Computed values

tetragonal PtPd₂In (P4/mmm, No. 123) was studied in rev-vdW-DF2 (remark: without LO-TO splitting), where its highest-frequency Γ mode without LO–TO splitting equals 195 cm-1.
tetragonal ordered Mg₀.₅Cd₀.₅Se (P-4m2, No. 115) was studied in r²SCAN and r²SCAN+rVV10, where its refractive index for light polarized perpendicular to the c axis equals 2.279 and its refractive index for light polarized along the c axis equals 2.267.
The point defect Zr_Y in monoclinic Y(SeO₃)F (P2₁/m, No. 11) was studied in r²SCAN with HSE06 band edges, where its unpaired electron count at charge +1 equals 0.00, its unpaired electron count at charge 0 equals 1 and its unpaired electron count at charge -1 equals 0.00.
orthorhombic Te₂SO₇ (Pmn2₁, No. 31) was studied in r²SCAN+rVV10, where its ∂E_g/∂p equals 40.7 meV/GPa, its calculated band-gap deformation potential dE_g/d ln V equals -1.49 eV, its calculated dE_g^dir/d ln V equals -2.26 eV and its incompressibility K equals 36.6 GPa.
rhombohedral platinum dioxide (R-3m, No. 166) was studied in r²SCAN+rVV10, where its E_exfol equals 13.5 meV Å⁻², its exfoliation energy equals 38 meV atom⁻¹ and its exfoliation energy relative to a lower-energy bulk stacking equals 30.0 meV Å⁻².
Within r²SCAN+rVV10, rhombohedral TlDyS₂ (R-3m, No. 166) is found to have a compression modulus of 54 GPa.
Within DFT-r2SCAN, tetragonal VMn₂Co (P4/mmm, No. 123) is found to have an average interband ε₂ between 800 and 2500 nm of 29.
As vacancy in As2Se2S (C2/m) (site 4i at 0.11 0 0.42) was studied in DFT-HSE06 (remark: further charges may be stable), where its (+1/-3) level relative to the valence band maximum equals 0.59 eV and its (+1/-3) level's depth below the conduction band minimum equals 0.52 eV.